First-principles data

* defect chalcopyrite CdAl₂Te₄ (space group I4̄), V_Cd, growth conditions giving the lowest defect formation energy: r²SCAN+rVV10 with HSE06 band edges defect formation energy of the +2 charge state for E_F at the valence band edge 1.61 eV, defect formation energy of the -1 charge state for E_F at the valence band edge 2.03 eV, defect formation energy of the -2 charge state for E_F at the valence band edge 3.09 eV
* TaSi₂C₃ (space group Imm2): r²SCAN (remark: without LO-TO splitting) top zone-centre optical mode 780 1/cm
* Cd₂Si₂AsP₃ (space group C2): r²SCAN (remark: signs depend on the cell's orientation) EO coefficient r32 -2.84 pm/V, EO coefficient r43 -2.80 pm/V, EO coefficient r12 2.76 pm/V, EO coefficient r61 2.74 pm/V, EO coefficient r41 -2.09 pm/V, EO coefficient r52 -2.08 pm/V
* TaMoC2 (space group P-6), on the lattice of TaNbC2: SCAN electronic DOS in a window of about ±0.4 eV centered on the Fermi energy 0.371 states/eV per atom
* BaSrTi₂O₆ (space group P4/mmm): r²SCAN electron band mass 0.71 m_e
* LiTcBr₆ (space group C2/m): r²SCAN+rVV10 calculated energy gap for the semiconducting spin direction 1.25 eV
* Zr₄BN₂ (201) surface (space group Cmmm): r²SCAN γ_surf 1.7 J/m2
* LaPd₆Te₂ (space group I4mm): r²SCAN unscreened Drude plasma energy 3.06 eV, unscreened plasma energy (minimum over polarisation directions) 2.57 eV, first (lowest) plasmon energy 11.90 eV, negative of the ratio of the real to the imaginary part of the permittivity at 633 nm 0.05, solar absorptance α_s (opaque) 47 %, luminous transmittance T_lum for a 10 nm thin film 32 %
* Ti2RhPd (space group I4/mmm): r²SCAN g(E_F) 0.87 per eV per atom
* In₆AlN₃As₄ (space group R3m): GGA-PBEsol cell volume per atom 17 A^3/atom
* In₂Si₅ (space group R3̄m): DFT-LDA cell volume per atom 19 A^3/atom
* CdZnSi₂Sb₃P (space group P1): GGA-PBEsol longitudinal wave velocity of the polycrystalline aggregate 4.472 km/s, transverse elastic wave velocity in the polycrystal 2.468 km/s, θ_D^el 276.6 K
* HgAsSb (space group P3m1), +1% isotropic strain within the (0001) plane: HSE mean in-plane normal stress in the tension-positive convention 0.723 GPa
* VBr2 (space group P-3m1), at 600 K: r²SCAN+U+rVV10 frequency ω at which the normalized cumulative κ_L of 100 nm grains reaches 50% 63 1/cm, frequency ω at which the normalized cumulative κ_L of 100 nm grains reaches 90% 103 1/cm
* Ti₄AuC₂As (space group P6̄m2), +3% uniaxial strain parallel to [112̄0]: r²SCAN strain averaged over the two transverse directions -0.923 %
* AlB2-type VB₂ (space group P6/mmm): PBE0 orientation-averaged shear modulus G 277 GPa, E (polycrystalline average) 644 GPa, polycrystalline Poisson's ratio ν 0.161, second-order elastic constant C11 766 GPa, second-order elastic constant C12 138 GPa, second-order elastic constant C13 122 GPa [experimental value: Young's modulus 510 GPa]
* Lu₂In₂Te₃Se (space group R3̄m): r²SCAN net magnetization 0.0 μ_B/atom
* In4As3P (space group Pmm2), P on As's site, site 2g at 0 0.25 0.75, in the growth that favours it most: r²SCAN+rVV10 with HSE06 band edges defect formation energy of the 0 charge state for E_F at the valence band edge -0.03 eV
* Ca2RhCu (space group Amm2): r²SCAN reflection dip wavelength λ_dip 410 nm, R at the reflectance dip 44 %
* FrPtTl (space group C2/m): r²SCAN (ρλ)_max (worst transport axis) 50.4 ×10⁻¹⁶ Ω m²
* Cd3BeTe4 (space group I-42m), Cd on Te's site: r²SCAN+rVV10 with HSE06 band edges zero-phonon transition energy for electron capture by the q = +1 defect 1.14 eV, Franck–Condon shift for electron capture at charge +1 0.65 eV, avg. phonon energy (e⁻ capture at q = +1) 16 meV, lower-bound Huang-Rhys factor for capture of an electron by the defect with charge +1 41.5, classical ΔE_b for nonradiative electron capture at charge +1 0.09 eV, E_em (radiative e⁻ capture, initial charge +1) 0.49 eV
* Ag2BeGeSe4 (space group I-4): HSE06+SOC 900 K thermoelectric power (TEP) without doping -615 uV/K
* LaYBi (space group P4/nmm): r²SCAN lattice parameter a 4.677 Å, cell parameter along the c axis 8.990 Å, crystal density 7.376 g cm⁻³, mean NN distance 3.351 Å, average distance between Bi and its 9 nearest neighbours 3.379 Å
* W₃ZrS₇Te (space group P3m1), at p = 4 GPa: r²SCAN+D3(BJ) cell volume per atom 18 A^3/atom
* Li₂MgPuS₄ (space group P2/m): r²SCAN conduction-band effective mass at 10° from [101̄] 8.7 m_e, electron effective mass along [010] 28 m_e
* Sc₂Pd₂Au (space group P4/mbm): r²SCAN plasma frequency ω_p 3.99 eV, Fermi-surface rms average of v_F 3.91 ×10⁵ m/s, bulk resistivity × electron mean free path 14.2 ×10⁻¹⁶ Ω m², minimum plasma frequency 3.94 eV, plasma frequency along the direction where it is highest 4.09 eV, ρλ product along the best axis 13.9 ×10⁻¹⁶ Ω m²
* Rb₂NaTlP₂ (space group Ibam): r²SCAN+rVV10 effective electron mass in the c direction 0.22 m_e, effective mass of electrons along the crystallographic a axis 0.27 m_e, electron effective mass along [010] 0.33 m_e
* NaMg₂AlSe₃S (space group Cm): HSE heat of formation -1.3 eV per atom
* AgSnGe₂Se₄ (space group Fmm2): r²SCAN imaginary part of the dielectric constant due to interband transitions at 0.5 eV 19, imaginary part of the dielectric constant due to interband transitions at 0.75 eV 25, imaginary part of the dielectric constant due to interband transitions at 1 eV 10, imaginary part of the dielectric constant due to interband transitions at 1.25 eV 11, imaginary part of the dielectric constant due to interband transitions at 1.5 eV 17, imaginary part of the dielectric constant due to interband transitions at 2 eV 24
* C₁₁H₁₁BF₂O₃S (space group P1̄): r²SCAN+rVV10 Pugh's ratio B/G 2.76, compressional wave velocity 3.40 km/s, transverse sound velocity 1.68 km/s, average sound speed v_avg 1.89 km/s, characteristic Debye temperature Θ 264 K, lower limit of lattice thermal conductivity 0.83 W m-1 K-1
* Sr₅Ca₃N₄Se (space group Cm): PET-OMat-S (machine-learned potential) θ_D^el 254.4 K
* CoGeTe3 (space group R-3): r²SCAN+rVV10 cell volume per atom 26 A^3/atom